Simulation summary

formula  space group  experiment  method  remark  formation energy from the elements [eV atom⁻¹]
Po3TeO8  Ia-3  -  HSE06 hybrid DFT  -  -0.83
C14H8F12FeP2  C2/c  -  r²SCAN+rVV10  -  -0.72
Ba2OsH6  Fm-3m  -  PET-OMat-S (machine-learned potential)  -  -0.54
Ba2Au5BiSb2  P-4m2  -  vdW-DF3-opt2  doubtful: it includes the strain energy of another functional's geometry  -0.43
ZnAgAl2  P4/mmm  -  PET-OMat-S (machine-learned potential)  -  0.01
Mn3Ga4  Immm  -  DFT (PBEsol)  -  0.01
Y5SiSe5  C2/m  -  PET-MAD-S 1.6 (machine-learned potential)  -  -1.97
Yb2CoIr3  R-3m  -  r2SCAN meta-GGA  -  -0.61
Ca2AuGa  Fm-3m  -  r2SCAN meta-GGA  -  -0.62
CoSnTa2O8  Cmmm  -  r²SCAN+U  -  -2.57
PbSiO3  P2/c  formation enthalpy -273.83 kcal/mol (alamosite)  r²SCAN+D4  -  -2.41
K3Ta2AsS11  Cc  -  DFT (PBEsol)  -  -0.86
PbTbCuSe3  Pnma  -  r²SCAN+rVV10  -  -1.20
Ba4TiAs4  P-43n  -  r²SCAN+rVV10  -  -1.36
WTaSi2  P-6m2  -  HSE06 hybrid DFT  doubtful: it includes the strain energy of another functional's geometry  -0.18
CsK3Cd2Pb2  Pm  -  r2SCAN meta-GGA  -  -0.27
Hf4CN3  P4/mmm  -  r2SCAN meta-GGA  -  -1.74
CsAs2Se3  Pnma  -  r²SCAN+rVV10  -  -0.56
TaNb3B4  Cm  -  r²SCAN+SOC  -  -0.86
C5FeS5  C2/c  -  rev-vdW-DF2  doubtful: it includes the strain energy of another functional's geometry  0.60
LiAc(SO4)2  P-3m1  -  r2SCAN meta-GGA  -  -2.27
Mo3WS4Se4  P1  -  HSE06+D3(BJ)  -  -0.90
Ca2LaYGa4Si4  C2/m  -  SOGGA11  doubtful: it includes the strain energy of another functional's geometry  -0.61
ScRhCu2  Pma2  -  r2SCAN meta-GGA  -  -0.49
NiSeO2  C2  -  r²SCAN+U+rVV10  -  -0.59
Ag2CdSnTe3S  Cm  -  r²SCAN+rVV10  -  -0.26
Fe5NiB2  I4/mcm  -  r2SCAN meta-GGA  -  -0.10
La4Pt3Te  Cmcm  -  r²SCAN+rVV10  -  -1.33
orthorhombic OsB2  -  -  revTPSS  -  -0.22
Fe5Pt4Ni  P4/mmm  -  PET-OMat-S (machine-learned potential)  -  -0.19
KPbPuBr6  P42nm  -  r²SCAN+U  -  -1.67
CuCrO3  P-1  -  r²SCAN+U  -  -1.49